Computed values

1. C7H7NO [P21/c]: r2SCAN with spin–orbit coupling VB spin splitting 0.00 meV, valence-band linear Rashba/Dresselhaus spin-splitting coefficient 0.00 eV Å, spin splitting of the conduction band 0.00 meV, conduction band spin splitting parameter α$_c$ 0.00 eV Å
2. C$_{16}$H$_{12}$N$_2$O [P1]: r2SCAN with spin–orbit coupling VB spin splitting 0.00 meV, spin splitting of the conduction band 0.00 meV
3. C$_{10}$H$_8$O$_4$ [P$\bar{1}$]: r2SCAN with spin–orbit coupling VB spin splitting 0.00 meV, valence-band linear Rashba/Dresselhaus spin-splitting coefficient 0.00 eV Å, spin splitting of the conduction band 0.00 meV, conduction band spin splitting parameter α$_c$ 0.00 eV Å